{"compound": "Cu1 Mg1 Ti1 Zn1", "space_group": "#216", "system": "20 GPa", "method": "HSE06", "lowest optical phonon at the zone centre (negative if imaginary) [cm⁻¹]": 169.7}
{"compound": "Bi2 S5 Sn2", "space_group": "#164", "method": "r2SCAN+rVV10", "mean Bader basin volume (Bi) [Å³]": 22.7, "mean Bader basin volume (Sn) [Å³]": 21.8, "mean Bader basin volume (S) [Å³]": 27.8}
{"compound": "Cl1 O1 Tl3", "space_group": "#194", "method": "r2SCAN+rVV10", "field gradient Vzz (Cl) [×10²¹ V/m²]": -2.63, "field gradient's asymmetry (Cl)": 0.00, "quadrupole coupling size (Cl) [MHz]": 5.19, "highest NQR line (Cl) [MHz]": 2.59}
{"compound": "L11 PtCu", "space_group": "#166", "method": "OFR2", "density of states within about 0.2 eV of the Fermi level [states/eV per atom]": 0.427, "mean Fermi velocity [10⁵ m/s]": 7.371}
{"compound": "ordered Mg0.5Zn0.5O", "space_group": "#156", "system": "(1+1) SL", "method": "HSE06+BSE", "refractive index at 589 nm with excitons": 1.965}
{"compound": "Pd1 Rh3 Te8", "space_group": "#12", "method": "r2SCAN+rVV10", "colour CIELAB (L*)": 81, "colour CIELAB (a*)": -1, "colour CIELAB (b*)": 0.00, "colour CIELAB (C*)": 1}
{"compound": "Sr3Au2", "space_group": "R-3", "method": "r2SCAN", "reflectance (450 nm) [%]": 61, "reflectance (550 nm) [%]": 67, "reflectance (633 nm) [%]": 69, "reflectance (650 nm) [%]": 68}
{"compound": "Mg5Te4S", "space_group": "I-4", "system": "neutral S vacancy, S-rich", "method": "r2SCAN+rVV10", "formation energy [eV]": 4.7}
{"compound": "Ca1 Co1 P2 Rh1", "space_group": "#119", "system": "+1.5% shear deformation between [110] and [001]", "method": "r2SCAN", "lowest optical phonon at the zone centre (negative if imaginary) [cm⁻¹]": 146.4}
{"compound": "Cu2 Fe2 La3 Si4", "space_group": "#71", "method": "r2SCAN", "states at the Fermi level per eV per atom of its element (La 5d)": 0.83, "states at the Fermi level per eV per atom of its element (La 4f)": 0.057, "states at the Fermi level per eV per atom of its element (Fe 3d)": 0.67, "states at the Fermi level per eV per atom of its element (Cu 3d)": 0.091, "states at the Fermi level per eV per atom of its element (Si 3p)": 0.16}
{"compound": "Al1 Co1 Ru1 Ta1", "space_group": "#216", "method": "r2SCAN + spin-orbit coupling", "orbital moments (spins along c, Co) [μB]": 0.056, "orbital moments (spins along c, Ru) [μB]": 0.006, "orbital moments (spins along a, Co) [μB]": 0.052}
{"compound": "Pa2O5", "space_group": "C2/c", "method": "r2SCAN", "energy above hull [meV/atom]": 46, "cohesive energy [eV/atom]": 7.65, "density [g/cm³]": 7.79, "formation energy with spin-orbit coupling [eV/atom]": -3.829, "measured": "Pa2O5 (cubic fluorite-related, Fm-3m): density 11.14 g/cm³"}
{"compound": "Al1 Cu1 Nb1 Zn1", "space_group": "#47", "method": "r2SCAN", "remark": "metallic, and in good metals electrons carry most of the heat", "bulk over shear modulus": 1.77, "longitudinal sound speed [km/s]": 6.02, "transverse sound speed [km/s]": 3.42, "mean sound speed [km/s]": 3.80, "Debye temperature [K]": 463, "minimum lattice thermal conductivity [W/(m K)]": 1.2}
{"compound": "C2H9FeNO7P2", "space_group": "#2", "method": "r2SCAN+U+rVV10", "elastic constant (C24) [GPa]": 5.4, "elastic constant (C25) [GPa]": -5.7, "elastic constant (C26) [GPa]": 5.0, "elastic constant (C34) [GPa]": -7.5, "elastic constant (C35) [GPa]": -6.2, "elastic constant (C36) [GPa]": -2.0}
{"compound": "K2BiIO6", "space_group": "Fm-3m", "method": "r2SCAN", "energy above hull [meV/atom]": 0.0, "cohesive energy [eV/atom]": 3.40, "density [g/cm³]": 5.76, "formation energy with spin-orbit coupling [eV/atom]": -1.102}
{"compound": "MnInGaS4", "space_group": "R3m", "system": "at 600 K", "method": "r2SCAN+rVV10", "cubic forces at classical thermal displacements percent of harmonic": 30, "four phonon percent of heat carrying phonons scattering": 20, "tunnelling percent of conductivity": 7}
{"compound": "Janus SnSeS", "space_group": "#156", "system": "hole carriers", "method": "HSE06 + spin-orbit coupling", "Seebeck coefficient at 900 K (doping 1e+18 per cm³) [μV/K]": 752, "Seebeck coefficient at 900 K (doping 1e+19 per cm³) [μV/K]": 558, "Seebeck coefficient at 900 K (doping 1e+20 per cm³) [μV/K]": 363, "Seebeck coefficient at 900 K (doping 1e+21 per cm³) [μV/K]": 188}
{"compound": "C15H13Cl4N3Zn", "space_group": "Imm2", "method": "r2SCAN+rVV10", "gap slope with pressure [meV/GPa]": -163, "computed gap slope with log volume [eV]": 2.30, "computed least direct gap slope with log volume [eV]": 2.30, "hydrostatic bulk modulus [GPa]": 14.1}
{"compound": "Nb6 Pd1 Rh1", "space_group": "#200", "method": "r2SCAN", "states at the Fermi level [per eV per atom]": 0.82}
{"compound": "Cd4 S1 Se1 Te2", "space_group": "#111", "method": "LDA", "elastic constant C13 [GPa]": 45.13, "elastic constant C33 [GPa]": 63.77, "elastic constant C44 [GPa]": 20.78, "Poisson's ratio (Hill average)": 0.363, "longitudinal speed of sound in a polycrystal [km/s]": 3.564, "transverse speed of sound in a polycrystal [km/s]": 1.654}
{"compound": "Al1 F6 Li1 V1", "space_group": "#163", "method": "r2SCAN+U", "electron density of states mass [m_e]": 0.62, "effective density of conduction states at 300 K [per cm³]": 1.2e+19, "distance to the next conduction band of its spin [eV]": 0.38, "hole density of states mass [m_e]": 49, "effective density of valence states at 300 K [per cm³]": 8.6e+21, "distance to the next valence band of its spin [eV]": 0.00}
{"compound": "LaBO3 (lanthanum orthoborate)", "space_group": "#2", "method": "r2SCAN", "nearest neighbours (B–O) [Å]": 1.36, "nearest neighbours (La–O) [Å]": 2.37}
{"compound": "Ni4 Sc3 Zn2", "space_group": "#12", "method": "r2SCAN", "elastic constant (C11) [GPa]": 137, "elastic constant (C12) [GPa]": 84.4, "elastic constant (C13) [GPa]": 80.4, "elastic constant (C22) [GPa]": 199, "elastic constant (C23) [GPa]": 98.3, "elastic constant (C33) [GPa]": 168}
{"compound": "Ni4BGe", "space_group": "P4/mmm", "method": "optB88-vdW", "remark": "without LO-TO splitting", "highest zone-center phonon [cm⁻¹]": 488}
{"compound": "Ag1 Ho1 Se2", "space_group": "#109", "method": "r2SCAN", "remark": "has imaginary modes; without LO-TO splitting", "highest zone-center phonon [cm⁻¹]": 186}
{"compound": "non-crystalline O0.625Al0.25Hf0.125", "system": "tungsten substituting for hafnium (W_Hf)", "method": "HSE06", "remark": "this method failed its lab check; a learned potential made the glass", "standard deviation over sites of the transition level above valence band (+2/+1) [eV]": 0.35, "standard deviation over sites of the transition level above valence band (+1/0) [eV]": 0.15, "standard deviation over sites of the transition level above valence band (0/-1) [eV]": 0.45}
{"compound": "Mo5 Nb1 Rh2", "space_group": "#115", "system": "in the Ta5NbRh2 lattice", "method": "PBEsol+DMFT", "largest lasting moment of a d shell in the paramagnet [μB]": 0.195, "largest instantaneous moment of a d shell [μB]": 1.817, "mass enhancement of the quasiparticles": 1.190}
{"compound": "In0.3125Al0.6875As0.3125P0.6875/Al0.5Ga0.5As0.9375P0.0625, coherently strained to (001)-oriented GaAs", "method": "HSE06 + spin-orbit coupling", "hole barrier from the first layer into the second [eV]": -0.389, "computed first layer's gap [eV]": 2.042, "computed second layer's gap [eV]": 1.951}
{"compound": "Co1 In1 O6 Sr3", "space_group": "#167", "system": "at a temperature of 300 K", "method": "r2SCAN+U", "lattice thermal conductivity (a) [W/(m K)]": 5.9, "lattice thermal conductivity (b) [W/(m K)]": 5.9, "lattice thermal conductivity (c) [W/(m K)]": 9.3}
{"compound": "a-HfO2–Os3Hf interface", "method": "r2SCAN", "remark": "a learned potential made the glass", "work function of the parted electrode [eV]": 3.79, "unrelaxed work of separation [J/m²]": 3.42}
{"compound": "L21 ScCo2Ge", "method": "r2SCAN", "electrons per atom (filled shells, Ge 4p)": 3.3, "band centre from the Fermi level (filled shells, Ge 4p) [eV]": -4.12}
{"compound": "Fe5Co4Ge", "space_group": "C2/m", "system": "(31-2) surface", "method": "r2SCAN", "work function [eV]": 4.8}